monoclinic C16H16N2O5S (P21); r2SCAN+rVV10 shifted to the HSE06 gap; optical absorption edge at 1 μm⁻¹ (direct transitions only): 4.25 eV; theoretical absorption onset energy minus bandgap: 0.30 eV; optical absorption edge at 10 μm⁻¹ (direct transitions only): 4.27 eV; 589 nm absorption coefficient due to k-conserving transitions: 0.00 per μm; maximum theoretical PV efficiency for a 0.5-micrometer-thick absorber (direct absorption only): 0.0 %
trigonal vanadium difluoride (P-3m1); r2SCAN+rVV10; formation enthalpy: -2.95 eV per atom
rhombohedral Bi3Sb3WO12 (R3); MS0; formation enthalpy: -1.47 eV per atom
tetragonal Cu2BeSiTe4 (I-4); HSE06; theoretical band gap: 1.35 eV
VMoSi (P-62m); r2SCAN; real part of the dielectric function at 633 nm: -5.7; imaginary permittivity ε″ at 633 nm: 35
monoclinic Zr2Pt2Ga (100) (C2/c), thickness t = 17.7 Å; LDA; density of states within about 0.2 eV of the Fermi energy: 0.803 states/eV per atom
WS2(0001) (P63/mmc)/Ag2ZnSiS4(010) (Pc) interface; r2SCAN+rVV10 with HSE06 band edges; valence band lineup (WS2 measured from Ag2ZnSiS4): 1.05 eV; conduction band lineup (WS2 measured from Ag2ZnSiS4): -0.43 eV
monoclinic KGdGeS4 (P21), T/K = 300; r2SCAN+rVV10; 50% thermal conductivity accumulation frequency: 33 cm-1; 90% thermal conductivity accumulation frequency: 89 cm-1
tetragonal HfTaNb2C3N (P4/mmm); r2SCAN; Allen-Dynes logarithmic average frequency ω_ln calculated with the r2SCAN functional: 21.9 meV; London magnetic penetration depth of the defect-free crystal: 41 nm; intrinsic coherence length ξ_0 from r²SCAN: 24 nm; Fermi-surface variation of the superconducting energy gap Δ calculated with r2SCAN: 30 %; twice the first moment of the Eliashberg function α²F(ω) in r2SCAN: 1470 meV²
tetragonal BaTa4O6 (100) (P4/mmm), BaTaO3-terminated, with Ta3O3 beneath; r2SCAN; WF: 1.84 eV
BaGa(PO4)2 (C2/m); r2SCAN; magnetization: 0.072 T; spin polarization P at the Fermi energy: -97 %
tetragonal Rb3Mn2I2Br5 (I4/mmm); r2SCAN+U+rVV10; maximum sphere-projected spin moment: 4.52 μ_B
Ti2Bi (I4/mmm); r2SCAN; Ti-site μ_spin magnitude (incl. SOC): 0.42 μ_B; net spin moment with SOC: 0.94 μB per formula unit
monoclinic Ti6CS2 (C2/m); r2SCAN; formation enthalpy: -1.05 eV per atom
triclinic Cs2NaLi2Br5 (P1), under uniaxial strain of +1.5% in the [100] direction; HSE12 (remark: doubtful: the cell's symmetry or starting geometry may have kept it from a lower structure); theoretical E_g^dir: 5.746 eV
hexagonal Ta2MoSe4Te2 (P-6m2); HSE06; density of states within about 0.2 eV of the Fermi energy: 0.437 states/eV per atom
monoclinic B2ClBr5 (Pm), at a pressure of 2 GPa; r2SCAN+D3(BJ) (remark: without LO-TO splitting); highest Γ-point phonon frequency: 895 cm-1
monoclinic TaNiSi (C2/m); PBEsol; formation enthalpy: -0.67 eV per atom
monoclinic Sr7Au5 (C2/m); r2SCAN (remark: with spin-orbit coupling); energy above the lowest-energy combination of other phases: 45 meV/atom
rhombohedral perovskite lanthanum aluminum oxide, N-for-O substitution (N(O)); r2SCAN with HSE06 band edges (remark: further charges may be stable); emission bandwidth at 300 K for electron capture by a center of charge 0: 0.64 eV
orthorhombic BaSr3Ge2 (Pmc21), free carriers (electrons); HSE06 + spin-orbit coupling; maximum PF/τ at 600 K: 15 ×10¹⁰ W/(m K² s); maximum PF/τ at 900 K: 24 ×10¹⁰ W/(m K² s)
monoclinic GaTe (C2/m); r2SCANh; theoretical band gap: 1.99 eV; vs lab value: band gap = 1.69 eV (298 K)
Ag4Hg3Sn2Se9 (Cm); r2SCAN+rVV10; density: 6.55 g/cm^3; energy above the lowest-energy combination of other phases: 29 meV/atom; atomisation energy per atom: 2.81 eV per atom
ZrFe2Ge2 (I4/mmm), (105) surface; r2SCAN; WF: 4.16 eV
CuSe2 (Pnnm); r2SCAN; position of the reflectivity dip: 660 nm; R_min at the reflectivity dip: 27 %
hexagonal LaPtAs (P63/mmc); r2SCAN; unscreened Drude plasma frequency ħω_p: 1.96 eV; minimum unscreened ħω_p over polarizations: 1.24 eV; lowest volume plasmon energy E_p: 13.72 eV; α_s (opaque sample): 55 %; T_vis of a 10 nm film: 33 %; spectral width of the hyperbolic regime: 0.00 eV
SiGeS4 (I-4), -3% biaxial strain in the (100) plane, other dimensions held; LDA; theoretical band gap: 2.35 eV
rhombohedral La2ZnCoO6 (R-3); r2SCAN+U; antiferromagnetic-to-paramagnetic transition temperature: 4.2 K; mean-field transition temperature T_MF: 6.8 K; Curie–Weiss temperature: -18 K; magnon band width: 6.4 meV; highest magnon speed: 4.2 km/s; lowest magnon propagation speed: 1.3 km/s
rhombohedral PbZnTe2 (R3m); HSE06+D3 (remark: without LO-TO splitting); highest Γ-point phonon frequency: 212 cm-1
Ga2TeSe2 (I41md); HSE06; theoretical band gap: 2.52 eV
ZrCuSiAs-type LaZnAsO, T/K = 600; r2SCAN; median group speed of heat-carrying modes in the direction of best heat conduction: 1.9 km/s; median τ_ph (heat carriers, highest-κ direction): 3.8 ps
monoclinic gallium sesquitelluride (Cc); r2SCAN; r2SCAN Boltzmann-transport lattice thermal conductivity κ_l along the best-conducting direction at 300 K: 3.82 W/m·K